Computed values

Calculations on CaNiPN (space group P4/nmm, #129) with r²SCAN yield a crystallographic density D$_{x}$ of 4.44 g cm⁻³, a decomposition energy (negative if stable) of -17 meV/atom, a cohesive energy per atom of 4.83 eV per atom and a total density of states (TDOS) at E$_{F}$ of 0.37 per eV per atom.